Computed values

harmonic phonons in HSE06 (as a correction to r2SCAN's) run on Mg3ZnO4 [Pm-3m] finished: lattice vibrational entropy at 298 K from HSE06 harmonic phonons = 127.2 J/(mol K), HSE06 harmonic constant-volume heat capacity C_V at 298 K = 152.8 J/(mol K), upper-to-lower edge frequency ratio of the lowest phonon band gap (HSE06, 1 if no gap) = 1, highest Γ-point phonon frequency without LO-TO splitting (HSE06) = 538 cm⁻¹, largest imaginary phonon frequency (HSE06, given as negative, 0 if none) = 0 cm⁻¹, lowest ω_opt(Γ) from HSE06 (< 0 if imaginary) = 190 cm⁻¹